Computed values

Within DFT (r2SCAN), Pt3Ba4Ge (Pmm2) is found to have an ε2^inter(0.5 eV) of 15, an ε2^inter(0.75 eV) of 17, an ε2^inter(1 eV) of 15, an ε2^inter(1.25 eV) of 13, an ε2^inter(1.5 eV) of 13 and an ε2^inter(2 eV) of 11. Within r2SCAN+rVV10, AlPdCa2 (R3m) is found to have an ε2^inter(3 eV) of 2.3 and an ε2^inter(5 eV) of 3.8. AcReH9 (P63/mmc) was studied in DFT (r2SCAN), where its ε2^inter(3 eV) equals 2.1 and its ε2^inter(5 eV) equals 1.8. CrMnIr2 (P4/mmm) was studied in DFT (r2SCAN), where its ε2^inter(0.5 eV) equals 37, its ε2^inter(0.75 eV) equals 42, its ε2^inter(1 eV) equals 38, its ε2^inter(1.25 eV) equals 27, its ε2^inter(1.5 eV) equals 26 and its ε2^inter(2 eV) equals 36.